First-principles data

r2SCAN+SOC run on γ-LiIO3 finished: spin-orbit-induced spin splitting in the valence band = 13 meV, conduction-band spin splitting = 21 meV, spin-splitting parameter α of the conduction band = 0.19 eV Å
r2SCAN meta-GGA run on BaPdAu (space group P-6m2, No. 187) finished: absorption cross section per unit volume of a small sphere in water from 400 to 700 nm = 17 μm²/μm³, absorption cross section per unit volume of a small sphere in water from 700 to 1350 nm = 8.0 μm²/μm³
r2SCAN+rVV10 run on 1L-ZrSe2 contacted by copper (111) finished: rigid work of separation = 1.045 J m-2, interfacial separation d_int = 2.344 Å, work function Φ of the contact = 4.909 eV, vacuum level (VL) shift due to the added sheet = 0.066 eV
r2SCAN meta-GGA run on Ta2Ru3Pt2 (space group C2/m) finished: NN Ta–Ru separation = 2.60 Å, NN Ru–Pt separation = 2.75 Å
r2SCAN+rVV10 run on melt-quenched amorphous Si-P-O (cation ratio Si:P = 70:30) (remark: a learned potential made the glass; this method failed its lab check; its conductivities tend to be low) finished: κAF(100 K) = 0.415 W/mK, κAF(150 K) = 0.574 W/mK, κAF(200 K) = 0.687 W/mK, κAF(250 K) = 0.770 W/mK, κAF(400 K) = 0.919 W/mK, κAF(500 K) = 0.975 W/mK
r2SCAN meta-GGA run on antiperovskite Mn3PtN (space group Pm-3m, No. 221) finished: shear modulus = 86.4 GPa, Young's modulus (Y) = 215 GPa, Poisson ratio (ν) = 0.24, density = 9.77 g/cc, hydrostatic bulk modulus = 140 GPa, Ranganathan–Ostoja-Starzewski anisotropy index = 0.01
GGA-PBEsol run on NaLi2BiI6 (space group R3, No. 146) finished: elastic-constant Debye temperature TD = 127.6 K
HSE06 hybrid DFT run on CdBeS2 (space group I-42d) finished: valence band complexity factor Nv*K* from HSE06 = 1.1, mh* in the lightest direction (HSE06) = 0.72 m_0, HSE06 hole effective mass along the heaviest direction = 0.87 m_0, smallest HSE06-calculated vertical energy distance from the hole band to the next band near the VB edge = 0.07 eV, assured Nv*K* for holes (HSE06) = 1.1, assured valence-band density of states effective mass at the HSE06 level = 0.85 m_0
r2SCAN meta-GGA run on Ba2MnZn2As2O2 (space group I4/mmm, No. 139) finished: r.m.s. amplitude of thermal vibration of Ba along the c-axis at T = 298 K = 0.097 Å, root mean square atomic displacement (Ba, ⊥ c, 298 K) = 0.088 Å, r.m.s. amplitude of thermal vibration of Mn along the c-axis at T = 298 K = 0.147 Å, root mean square atomic displacement (Mn, ⊥ c, 298 K) = 0.074 Å, r.m.s. amplitude of thermal vibration of Zn along the c-axis at T = 298 K = 0.110 Å, root mean square atomic displacement (Zn, ⊥ c, 298 K) = 0.103 Å
r2SCAN meta-GGA run on UNi2B2C (space group I4/mmm) finished: interband imaginary permittivity ε″ at 0.5 eV = 91, interband imaginary permittivity ε″ at 0.75 eV = 56, interband imaginary permittivity ε″ at 1 eV = 37, interband imaginary permittivity ε″ at 1.25 eV = 27, interband imaginary permittivity ε″ at 1.5 eV = 24, interband imaginary permittivity ε″ at 2 eV = 19
r2SCAN meta-GGA run on Ba2CaAuO6 (space group Fm-3m) finished: spectral reflectance R(λ) at 450 nm = 17 %, spectral reflectance R(λ) at 550 nm = 15 %, spectral reflectance R(λ) at 633 nm = 12 %, spectral reflectance R(λ) at 650 nm = 11 %
HSE06 hybrid DFT run on Y6UO12 (space group R-3, No. 148) finished: theoretical direct band gap = 3.78 eV
r2SCAN+rVV10 run on Cs2SnSb2 (space group Ibam) finished: average Bader volume of Cs = 44.3 Å³, average Bader volume of Sn = 27.2 Å³, average Bader volume of Sb = 56.4 Å³
r2SCAN meta-GGA run on LaYAg3 (space group Cmcm, No. 63) finished: electron occupation of the 4d subshell per silver atom = 9.8, EF-referenced center of mass of the occupied Ag 4d partial DOS = -5.16 eV
HSE06 hybrid DFT run on CeGaSbO6 (space group P-31c, No. 163) finished: theoretical direct band gap = 3.44 eV, theoretical band gap including spin-orbit coupling = 3.30 eV, theoretical minimum direct band gap with spin-orbit coupling = 3.32 eV
r2SCAN meta-GGA run on PbTiTeO6 (space group P-31c) finished: density of states effective mass for electrons = 0.75 m_0, NC (300 K) = 1.6e+19 per cm³, energy separation between the two lowest conduction bands = 0.15 eV, hole mass = 0.70 m_0, hole density-of-states effective mass = 0.71 m_0, VB effective density of states at 300 K = 1.5e+19 per cm³
r2SCAN meta-GGA run on Na2Li(NH2)3 (space group P42/m, No. 84) finished: electron occupation of the 2p subshell per nitrogen atom = 4.5, N 2p-band center vs. VBM (occupied states) = -2.59 eV, electron occupation of the 1s subshell per hydrogen atom = 0.4, H 1s-band center vs. VBM (occupied states) = -5.83 eV
r2SCAN+rVV10 run on HgHfSe2 (space group R3m) finished: NN Hf–Se separation = 2.66 Å, NN Hg–Se separation = 3.60 Å
r2SCAN+rVV10 run on RbLiAg2Te2 (space group C2/m) finished: electron effective mass at 7° from the normal to the ab plane = 0.16 m_0, electron effective mass at 7° from the a axis = 0.32 m_0, effective mass of electrons along the crystallographic b axis = 0.71 m_0
r2SCAN+rVV10 run on AgBSe2 (space group Cm, No. 8) finished: electron occupation of the 4d subshell per silver atom = 9.8, Ag 4d-band center vs. VBM (occupied states) = -3.72 eV, electron occupation of the 2p subshell per boron atom = 2.3, electron occupation of the 4p subshell per selenium atom = 4.4, Se 4p-band center vs. VBM (occupied states) = -3.27 eV
r2SCAN+rVV10 run on melt-quenched amorphous B-Si-O (cation ratio B:Si = 52:48) (remark: a learned potential made the glass) finished: average Born effective charge of B = 2.22 e, average Born effective charge of O = -1.57 e, average Born effective charge of Si = 3.26 e
r2SCAN with HSE06 band edges run on Tb3CuSiSe7 (space group P63), Tb on Cu's site, in the growth that favours it most (remark: further charges may be stable) finished: E_form (EF at midgap) = 2.04 eV
r2SCAN+D4 run on USb2O6 (space group C2/m, No. 12), 2D slab, 2-layer stack finished: cleavage energy Ecl = 0.51 J m-2
r2SCAN+U run on FePdO4 (space group I41md, No. 109) finished: PDOS(EF) of iron 3d orbitals per eV per atom of Fe = 0.16, PDOS(EF) of palladium 4d orbitals per eV per atom of Pd = 0.23, PDOS(EF) of oxygen 2p orbitals per eV per atom of O = 0.24
r2SCAN+D4 run on La5Au2Bi3Sb2 (space group R3m, No. 160) finished: ΔEf = -1.21 eV/atom
r2SCAN meta-GGA run on ErFe4Al8 (space group I4/mmm, No. 139) finished: ρλ along the worst axis = 26.4 ×10⁻¹⁶ Ω m², charge-current spin polarization Pj = 16 %
MGGAC run on MgGa2GeN4 (space group I-42m, No. 121) finished: average electron effective mass = 0.22 m_0
r2SCAN+rVV10 run on zirconium monosilicide (010) grown on CZTSe (100) finished: shortest interatomic distance across the interface = 2.29 Å, potential step due to the interface dipole = -0.09 eV
r2SCAN+rVV10 run on Ba2Y3Se6 (space group C2/m, No. 12) finished: theoretical electronic band gap = 0.00 eV
r2SCAN+rVV10 with HSE06 band edges run on GeSb2Te4 (space group R3m, No. 160), interstitial Ge (Ge_i), at the chemical potential limit most favorable to the defect (remark: further charges may be stable) finished: ΔEf(q = +4) with the Fermi energy at the VBM = 2.05 eV, ΔEf(q = +3) with the Fermi energy at the VBM = 1.76 eV, ΔEf(q = +2) with the Fermi energy at the VBM = 1.50 eV, ΔEf(q = -1) with the Fermi energy at the VBM = 2.71 eV, ΔEf(q = -2) with the Fermi energy at the VBM = 2.72 eV
r2SCAN meta-GGA run on Zn2GaAl4 (space group R-3m, No. 166) finished: magnitude of CQ(Ga) = 8.66 MHz, highest pure quadrupole resonance frequency of gallium = 4.33 MHz
r2SCAN+rVV10 run on PbTi3O7 (001) grown on beryllium sulfide (111)B finished: separation work = 1.23 J m-2, shortest interatomic distance across the interface = 1.54 Å, potential step due to the interface dipole = -2.09 eV